Calculated properties

- AlN (aluminum nitride): r2SCAN meta-GGA electronic permittivity by r2SCAN 4.20 [measured: electronic permittivity = 4.6]
- GeIrSe [P21], P on Se's site, site 2a at 0.34 0.26 0.94, in the growth that favours it most: r2SCAN with HSE06 band edges formation energy with Fermi level in mid gap 0.84 eV
- Ca2MnPd9 [No. 123]: r2SCAN+SOC magnetic anisotropy energy -0.12 meV per magnetic atom, spin magnetisation 0.31 T
- MoSi3C4 [Pmm2], Pm order: RPA@PBEsol (remark: doubtful: it includes the strain energy of another functional's geometry) energy relative to the Pmm2 order 0.101 meV/atom
- BiPS4 (bismuth thiophosphate) [No. 73], oxygen incorporated on the sulfur sublattice, site (0.24, 0.17, 0.09), multiplicity 16, Wyckoff letter f: HSE06 hybrid DFT transition level above valence band (+2/0) 0.97 eV, transition level below conduction band (+2/0) 1.32 eV
- RaV2(P2O7)2 [No. 2]: HSE06 hybrid DFT sizes of the largest moments within atomic spheres (V) 1.54 μB
- Sc4In2O [No. 139]: r2SCAN meta-GGA elastic constant (C11) 163 GPa, elastic constant (C12) 57.0 GPa, elastic constant (C13) 41.0 GPa, elastic constant (C33) 148 GPa, elastic constant (C44) 25.1 GPa, elastic constant (C66) 78.2 GPa
- La2Cu3Zn4Al [No. 115]: r2SCAN meta-GGA resistivity times mean free path along worst axis 21.0 ×10⁻¹⁶ Ω m²
- Sr3MnTiO7 [I4mm]: r2SCAN+U rms displacement along one axis at 0 K (Sr) 0.038 Å, rms displacement along one axis at 0 K (Mn) 0.035 Å, rms displacement along one axis at 0 K (Ti) 0.037 Å, rms displacement along one axis at 0 K (O) 0.058 Å
- RbMoO3(IO3) (rubidium molybdenyl iodate) [No. 33]: r2SCAN meta-GGA elastic constant (C11) 50.7 GPa, elastic constant (C12) 18.5 GPa, elastic constant (C13) 17.4 GPa, elastic constant (C22) 68.6 GPa, elastic constant (C23) 21.5 GPa, elastic constant (C33) 95.3 GPa
- Zr3RhAu2Zn3 [No. 189]: r2SCAN meta-GGA states at the Fermi level 0.55 per eV per atom
- MgPt2Al [No. 123]: r2SCAN meta-GGA density 12.24 g/cm³, energy above competing phases -2 meV/atom, cohesive energy 5.19 eV/atom, states at Fermi level 0.24 per eV per atom
- Ag2Te3O8 [P21/c]: r2SCAN meta-GGA volume 15.4 Å³ per atom
- Rh3PtAl4 [Pmmm]: r2SCAN meta-GGA lowest optical phonon at the zone centre (negative if imaginary) 96.47 cm⁻¹
- MgVNi14 [No. 123]: r2SCAN meta-GGA net moment 0.45 μB per atom
- Ca4BiSbO [I4mm]: r2SCAN+rVV10 shifted to the HSE06 gap theoretical onset above band gap 0.30 eV, onset of direct absorption at 10 per μm 2.28 eV, direct absorption at 589 nm 5.3 per μm, efficiency of an ideal solar cell 0.5 μm thick by direct absorption 21.4 %
- LiGaMo2O8 [No. 2]: r2SCAN meta-GGA mean electron mass 7.80 electron masses
- FeAu3O6 [No. 12]: r2SCAN+U Neel temperature 60 K, mean field temperature 78 K, Curie Weiss temperature -87 K, magnon bandwidth 9.1 meV, fastest magnon speed 6.8 km/s, slowest magnon speed 3.0 km/s
- As8Te3 [R-3m]: r2SCAN+rVV10 states at Fermi level with spin-orbit coupling 0.07 per eV per atom
- SrAu6Al [P4/mmm]: r2SCAN meta-GGA colour CIELAB (L*) 87, colour CIELAB (a*) -2, colour CIELAB (b*) 18, colour CIELAB (C*) 18
- PrBr3 (praseodymium bromide) [No. 176]: r2SCAN+rVV10 rms displacement along one axis at 298 K (Pr) 0.101 Å, rms displacement along one axis at 298 K (Br) 0.111 Å
- Ga4PAsSb2 [No. 25], uniaxially strained by +1.5% along [010], zero transverse strain: SevenNet-0+D3(BJ) (machine-learned potential) energy relative to the unstrained cell 1.424 meV/atom, uniaxial stress, positive in tension 1.206 GPa
- SrCaSe4 [No. 125]: r2SCAN meta-GGA shear modulus (Hill average) 28.81 GPa, Young's modulus (Hill average) 71.97 GPa, elastic constant C11 80.49 GPa, elastic constant C12 53.82 GPa, elastic constant C13 20.56 GPa, elastic constant C33 83.38 GPa
- Pt2AuIn2 [P4/mbm]: r2SCAN meta-GGA electrons per atom (filled shells, In 5p) 2.1, band centre from the Fermi level (filled shells, In 5p) -4.01 eV
- Sr3InCrO6 [No. 167]: r2SCAN+U shifted to the HSE06 gap refractive index at 589 nm (across c) 1.96, refractive index at 589 nm (along c) 2.07
- bcc platinum: r2SCAN meta-GGA colour CIELAB (L*) 91, colour CIELAB (a*) 1, colour CIELAB (b*) 5, colour CIELAB (C*) 5
- BaAg6Zn6 [Immm]: r2SCAN meta-GGA states at the Fermi level per eV per atom of its element (Ba 5d) 1.01, states at the Fermi level per eV per atom of its element (Ag 4d) 0.044, states at the Fermi level per eV per atom of its element (Zn 3d) 0.007
- Pb4La2O7 [No. 2]: r2SCAN+rVV10 elastic constant (C45) -3.9 GPa, elastic constant (C46) 0.2 GPa, elastic constant (C56) -2.0 GPa
- C8H14ClN3O4S [No. 4]: r2SCAN+rVV10 shifted to the HSE06 gap onset of direct absorption at 1 per μm 4.17 eV, theoretical onset above band gap 0.00 eV, onset of direct absorption at 10 per μm 4.76 eV, direct absorption at 589 nm 0.00 per μm, efficiency of an ideal solar cell 0.5 μm thick by direct absorption 0.0 %
- Sc11Ni4Al9 [No. 65]: r2SCAN meta-GGA elastic constant (C44) 71.8 GPa, elastic constant (C55) 77.3 GPa, elastic constant (C66) 59.7 GPa
- Ruddlesden-Popper Ba4Zr3S10 [No. 139], holes: r2SCAN+SOC (remark: The undoped crystal's own electrons and holes change the coefficient by 10 μV/K or more up to 10¹⁸ per cm³ at 600 K and up to 10¹⁹ at 900 K, and the second set's often at heavier doping and lower temperature too. Those values, of which some even have their sign reversed, hang on the gap, and on giving electrons and holes the same relaxation time. r2SCAN usually makes a gap too narrow. HSE06 gives these bands a gap of 1.18 eV) Seebeck coefficient at 600 K (doping 1e+18 per cm³) 628 μV/K, Seebeck coefficient at 600 K (doping 1e+19 per cm³) 538 μV/K, Seebeck coefficient at 600 K (doping 1e+20 per cm³) 342 μV/K, Seebeck coefficient at 600 K (doping 1e+21 per cm³) 147 μV/K
- pekovite (SrSi2B2O8), 600 K: r2SCAN meta-GGA lattice thermal conductivity (a) 3.0 W/(m K), lattice thermal conductivity (b) 3.6 W/(m K), lattice thermal conductivity (c) 3.1 W/(m K)